{"compound": "CaLa2S2F4", "space_group": "I4/mmm, No. 139", "method": "DFT (r2SCAN)", "unit cell volume (18 atoms) [Å³]": 310.5, "volume per atom [Å³]": 17.25}
{"compound": "PtGeTe", "space_group": "P213, No. 198", "method": "DFT (r2SCAN)", "unit cell volume [Å³]": 249.6, "number of formula units Z": 4, "volume per atom [Å³]": 20.80}